Computed values

r²SCAN+rVV10 gives BaBi₄Te₄ [P3̄m1, no. 164] a conventional cell volume (Z = 1) of 328.9 Å³. r²SCAN+rVV10 gives Sc₆Se₂S [P2₁/c, no. 14] a cell volume (Z = 2) of 372.1 Å³ and a volume per atom of 20.67 Å³. PBEsol predicts that ordered Cd₀.₈Hg₀.₂Se [Imm2, no. 44] has a cell volume of 567.8 Å³ and a number of atoms in the cell of 20. PBE+D3(BJ) predicts that Hf₂ZrSe₆ [C2/m, no. 12] has a cell volume of 436.6 Å³ and a number of atoms in the cell of 18. PET-OMat-S (machine-learned potential) gives ordered Na₀.₇₅Li₀.₂₅I [R3̄m, no. 166] a cell volume V (hexagonal axes, 24 atoms) of 789.9 Å³. HSE06 gives ScZr₃ [P6̄m2, no. 187] a cell volume (4 atoms) of 95.22 Å³. SOGGA predicts that HgCd₄STe₄ [R3m, no. 160] has a volume of the conventional unit cell (hexagonal axes) of 957.1 Å³ and a number of formula units Z of 3. CHGNet 0.3.0 (machine-learned potential) gives Bi₂O₂Te (bismuth oxytelluride) [I4/mmm, no. 139] a unit cell volume (10 atoms) of 209.7 Å³ and a volume per atom of 20.97 Å³. PBE predicts that Ga6AsP2Sb3 [P31m] has a cell volume (Z = 1) of 309.2 Å³ and a volume per atom of 25.77 Å³. HSE06 gives Pb₂(BO₃)F [Cm, no. 8] a unit cell volume of 251.4 Å³ and a number of atoms in the cell of 14. r2SCAN gives NbMoCo₆ [Pmm2, no. 25] a volume of the conventional unit cell of 97.12 Å³ and a number of formula units Z of 1. PBEsol predicts that MnAgZnIn [P4mm, no. 99] (remark: doubtful: it relaxed to a cell whose proportions differ from the given one's by over 8%) has a conventional cell volume of 63.69 Å³, a number of atoms in the cell of 4 and a volume per atom of 15.92 Å³. r2SCAN predicts that NaCl-type scandium monoselenide has a volume of the unit cell (Z = 4) of 163.5 Å³. PET-OMAD-S (machine-learned potential) predicts that CaAg₂Ga [R3̄m, no. 166] has a cell volume V (hexagonal axes) of 248.2 Å³, a number of atoms in the cell of 12 and a volume per atom of 20.68 Å³. PET-MAD-S 1.6 (machine-learned potential) gives SnSiGeN₄ [Pm, no. 6] a unit cell volume (Z = 2) of 180.9 Å³. PBEsol predicts that Zn₂OS [Pmmn, no. 59] has a volume of the conventional unit cell of 106.4 Å³ and a number of formula units Z of 2.